According to r2SCAN+U, Na4CoTeO6 in P2/c has a vibrational Helmholtz energy A_vib at 50 K of 61 meV/atom, a vibrational Helmholtz energy A_vib at 100 K of 59 meV/atom, a vibrational Helmholtz energy A_vib at 200 K of 50 meV/atom, a vibrational Helmholtz energy A_vib at 298 K of 34 meV/atom, a vibrational Helmholtz energy A_vib at 600 K of -55 meV/atom and a vibrational Helmholtz energy A_vib at 1000 K of -229 meV/atom.
At the r²SCAN level, La2CuN2F2 in I4/mmm shows a vibrational Helmholtz energy A_vib at 50 K of 44 meV/atom, a vibrational Helmholtz energy A_vib at 100 K of 42 meV/atom, a vibrational Helmholtz energy A_vib at 200 K of 28 meV/atom, a vibrational Helmholtz energy A_vib at 298 K of 5 meV/atom, a vibrational Helmholtz energy A_vib at 600 K of -106 meV/atom and a vibrational Helmholtz energy A_vib at 1000 K of -312 meV/atom.
According to r²SCAN, AgCoS2 in P63/mmc has a vibrational Helmholtz energy A_vib at 50 K of 45 meV/atom, a vibrational Helmholtz energy A_vib at 100 K of 42 meV/atom, a vibrational Helmholtz energy A_vib at 200 K of 26 meV/atom, a vibrational Helmholtz energy A_vib at 298 K of 2 meV/atom, a vibrational Helmholtz energy A_vib at 600 K of -114 meV/atom and a vibrational Helmholtz energy A_vib at 1000 K of -324 meV/atom.
According to r2SCAN+rVV10, BaSr2As4 in Fdd2 has a vibrational Helmholtz energy A_vib at 50 K of 21 meV/atom, a vibrational Helmholtz energy A_vib at 100 K of 15 meV/atom, a vibrational Helmholtz energy A_vib at 200 K of -10 meV/atom, a vibrational Helmholtz energy A_vib at 298 K of -48 meV/atom, a vibrational Helmholtz energy A_vib at 600 K of -207 meV/atom and a vibrational Helmholtz energy A_vib at 1000 K of -477 meV/atom.
At the r²SCAN level, V2C in Pbcn shows a vibrational Helmholtz energy A_vib at 50 K of 73 meV/atom, a vibrational Helmholtz energy A_vib at 100 K of 73 meV/atom, a vibrational Helmholtz energy A_vib at 200 K of 66 meV/atom, a vibrational Helmholtz energy A_vib at 298 K of 52 meV/atom, a vibrational Helmholtz energy A_vib at 600 K of -24 meV/atom and a vibrational Helmholtz energy A_vib at 1000 K of -180 meV/atom.
According to r²SCAN, Ca2TaN3 in Cmc21 has a vibrational Helmholtz energy A_vib at 50 K of 66 meV/atom, a vibrational Helmholtz energy A_vib at 100 K of 64 meV/atom, a vibrational Helmholtz energy A_vib at 200 K of 55 meV/atom, a vibrational Helmholtz energy A_vib at 298 K of 38 meV/atom, a vibrational Helmholtz energy A_vib at 600 K of -50 meV/atom and a vibrational Helmholtz energy A_vib at 1000 K of -222 meV/atom.
According to r²SCAN, Cu2ZnSiSe3S in Cm has a vibrational Helmholtz energy A_vib at 50 K of 34 meV/atom, a vibrational Helmholtz energy A_vib at 100 K of 30 meV/atom, a vibrational Helmholtz energy A_vib at 200 K of 11 meV/atom, a vibrational Helmholtz energy A_vib at 298 K of -18 meV/atom, a vibrational Helmholtz energy A_vib at 600 K of -150 meV/atom and a vibrational Helmholtz energy A_vib at 1000 K of -385 meV/atom.
According to r²SCAN, Sr2DyRuO6 in P21/c has a vibrational Helmholtz energy A_vib at 50 K of 56 meV/atom, a vibrational Helmholtz energy A_vib at 100 K of 54 meV/atom, a vibrational Helmholtz energy A_vib at 200 K of 42 meV/atom, a vibrational Helmholtz energy A_vib at 298 K of 22 meV/atom, a vibrational Helmholtz energy A_vib at 600 K of -78 meV/atom and a vibrational Helmholtz energy A_vib at 1000 K of -267 meV/atom.
At the r²SCAN level, Dy3Ni6Ga2 in Im-3m shows a vibrational Helmholtz energy A_vib at 50 K of 27 meV/atom, a vibrational Helmholtz energy A_vib at 100 K of 23 meV/atom, a vibrational Helmholtz energy A_vib at 200 K of 3 meV/atom, a vibrational Helmholtz energy A_vib at 298 K of -29 meV/atom, a vibrational Helmholtz energy A_vib at 600 K of -169 meV/atom and a vibrational Helmholtz energy A_vib at 1000 K of -416 meV/atom.
According to r²SCAN, Ba3Sc2O5Te in P4/mmm has a vibrational Helmholtz energy A_vib at 50 K of 45 meV/atom, a vibrational Helmholtz energy A_vib at 100 K of 42 meV/atom, a vibrational Helmholtz energy A_vib at 200 K of 26 meV/atom, a vibrational Helmholtz energy A_vib at 298 K of 1 meV/atom, a vibrational Helmholtz energy A_vib at 600 K of -116 meV/atom and a vibrational Helmholtz energy A_vib at 1000 K of -329 meV/atom.
At the r²SCAN level, Sr2PN3 in Cmce shows a vibrational Helmholtz energy A_vib at 50 K of 74 meV/atom, a vibrational Helmholtz energy A_vib at 100 K of 72 meV/atom, a vibrational Helmholtz energy A_vib at 200 K of 63 meV/atom, a vibrational Helmholtz energy A_vib at 298 K of 46 meV/atom, a vibrational Helmholtz energy A_vib at 600 K of -39 meV/atom and a vibrational Helmholtz energy A_vib at 1000 K of -207 meV/atom.
At the r2SCAN+rVV10 level, Zn3Te2Se in Cc shows a vibrational Helmholtz energy A_vib at 50 K of 24 meV/atom, a vibrational Helmholtz energy A_vib at 100 K of 19 meV/atom, a vibrational Helmholtz energy A_vib at 200 K of -5 meV/atom, a vibrational Helmholtz energy A_vib at 298 K of -40 meV/atom, a vibrational Helmholtz energy A_vib at 600 K of -192 meV/atom and a vibrational Helmholtz energy A_vib at 1000 K of -453 meV/atom.
According to r²SCAN, Mn2GaCr3S8 in R-3m has a vibrational Helmholtz energy A_vib at 50 K of 44 meV/atom, a vibrational Helmholtz energy A_vib at 100 K of 42 meV/atom, a vibrational Helmholtz energy A_vib at 200 K of 30 meV/atom, a vibrational Helmholtz energy A_vib at 298 K of 8 meV/atom, a vibrational Helmholtz energy A_vib at 600 K of -99 meV/atom and a vibrational Helmholtz energy A_vib at 1000 K of -300 meV/atom.
At the r²SCAN level, CaPtIn in Pnma shows a vibrational Helmholtz energy A_vib at 50 K of 21 meV/atom, a vibrational Helmholtz energy A_vib at 100 K of 16 meV/atom, a vibrational Helmholtz energy A_vib at 200 K of -10 meV/atom, a vibrational Helmholtz energy A_vib at 298 K of -47 meV/atom, a vibrational Helmholtz energy A_vib at 600 K of -206 meV/atom and a vibrational Helmholtz energy A_vib at 1000 K of -476 meV/atom.
At the r²SCAN level, PtVO4 in I41md shows a vibrational Helmholtz energy A_vib at 50 K of 77 meV/atom, a vibrational Helmholtz energy A_vib at 100 K of 76 meV/atom, a vibrational Helmholtz energy A_vib at 200 K of 70 meV/atom, a vibrational Helmholtz energy A_vib at 298 K of 57 meV/atom, a vibrational Helmholtz energy A_vib at 600 K of -15 meV/atom and a vibrational Helmholtz energy A_vib at 1000 K of -166 meV/atom.
At the r²SCAN level, LiCaN in Pnma shows a vibrational Helmholtz energy A_vib at 50 K of 63 meV/atom, a vibrational Helmholtz energy A_vib at 100 K of 62 meV/atom, a vibrational Helmholtz energy A_vib at 200 K of 55 meV/atom, a vibrational Helmholtz energy A_vib at 298 K of 40 meV/atom, a vibrational Helmholtz energy A_vib at 600 K of -43 meV/atom and a vibrational Helmholtz energy A_vib at 1000 K of -209 meV/atom.